Calculated properties

According to HSE06, rhombohedral TbTlTe2 in No. 166 (remark: 4f levels left out) has a calculated Eg^dir of 1.90 eV.

At the HSE06+D3 level, La3CuGeSe7 in P63 shows a calculated Eg^dir of 2.20 eV. As measured, it has a band gap of 2.0 eV (hexagonal, approximate value).